crystal, space group, method, remark, bulk over shear modulus, longitudinal sound speed [km/s], transverse sound speed [km/s], mean sound speed [km/s], Debye temperature [K], minimum lattice thermal conductivity [W/(m K)]
Sc4CuZnAl2, "R-3m, no. 166", r2SCAN, "metallic, and in good metals electrons carry most of the heat", 1.66, 6.15, 3.55, 3.95, 442, 1.0
MnRu5Al6, Cmmm, r2SCAN, "metallic, and in good metals electrons carry most of the heat", 1.63, 6.89, 4.00, 4.44, 556, 1.5
NbVCu2Si4, "P4mm, no. 99", r2SCAN, "metallic, and in good metals electrons carry most of the heat", 1.49, 7.34, 4.37, 4.84, 608, 1.6
La4PdIn12, "Im-3m, no. 229", r2SCAN, "metallic, and in good metals electrons carry most of the heat", 1.57, 3.86, 2.27, 2.51, 252, 0.53
MgPdAgGa, F-43m, r2SCAN, "metallic, and in good metals electrons carry most of the heat", 3.34, 4.35, 2.02, 2.27, 269, 0.74
Rb2Cd(SeO3)2, "R-3m, no. 166", r2SCAN, -, 2.19, 4.09, 2.18, 2.43, 281, 0.71
NaCr5Se8, "C2/m, no. 12", r2SCAN, -, 1.81, 4.17, 2.36, 2.62, 281, 0.64
Zr2In5, "P4/mbm, no. 127", r2SCAN, "metallic, and in good metals electrons carry most of the heat", 1.59, 4.36, 2.55, 2.83, 293, 0.64
Ca2AgIn8, "P4/mmm, no. 123", r2SCAN, "metallic, and in good metals electrons carry most of the heat", 2.31, 3.30, 1.73, 1.93, 196, 0.44
Ca4Zn3Al, R-3m, r2SCAN, "metallic, and in good metals electrons carry most of the heat", 1.55, 4.63, 2.73, 3.02, 309, 0.66
Sr2Pt4Al5, Fmmm, r2SCAN, "metallic, and in good metals electrons carry most of the heat", 3.32, 3.83, 1.78, 2.00, 216, 0.54
Sr7Al4Si9, Fmm2, r2SCAN, "metallic, and in good metals electrons carry most of the heat", 1.43, 5.52, 3.32, 3.67, 373, 0.79
TaNbMo, I4mm, r2SCAN, "metallic, and in good metals electrons carry most of the heat", 3.86, 4.89, 2.15, 2.42, 280, 0.77
BaPd3, "R-3m, no. 166", r2SCAN, "metallic, and in good metals electrons carry most of the heat", 3.14, 3.78, 1.79, 2.01, 219, 0.55
TiAl, "I41/amd, no. 141", r2SCAN, "metallic, and in good metals electrons carry most of the heat", 2.49, 6.94, 3.55, 3.98, 468, 1.2
Mg4CoSn, "Immm, no. 71", r2SCAN, "metallic, and in good metals electrons carry most of the heat", 2.56, 4.53, 2.30, 2.57, 280, 0.68
C9H16ClCuNO8, "P-1, no. 2", r2SCAN+rVV10, -, 3.21, 4.28, 2.01, 2.26, 318, 1.0
BaZn2(PO4)2, "P21/c, no. 14", r2SCAN, -, 2.65, 4.85, 2.43, 2.73, 331, 0.90
YInSn2, "P4/mmm, no. 123", r2SCAN, "metallic, and in good metals electrons carry most of the heat", 2.81, 3.59, 1.76, 1.98, 200, 0.46
LaSc2In3, P4/mmm, r2SCAN, "metallic, and in good metals electrons carry most of the heat", 2.34, 3.96, 2.07, 2.31, 236, 0.53
BaAuIn6, "P4/mmm, no. 123", r2SCAN, "metallic, and in good metals electrons carry most of the heat", 2.39, 3.15, 1.63, 1.82, 180, 0.39
MgRhP, P-62m, r2SCAN, "metallic, and in good metals electrons carry most of the heat", 2.16, 6.36, 3.40, 3.80, 464, 1.2
CaIr6Al12, "R-3m, no. 166", r2SCAN, "metallic, and in good metals electrons carry most of the heat", 2.35, 5.03, 2.62, 2.94, 341, 0.87
Sr5Al2Bi, I4/mcm, r2SCAN, "metallic, and in good metals electrons carry most of the heat", 1.54, 3.52, 2.07, 2.30, 205, 0.38